{"compound": "trigonal AuCa₃I₅", "space_group": "P3̄m1", "method": "r2SCAN+rVV10", "total magnetization per formula unit [μB]": 0.00}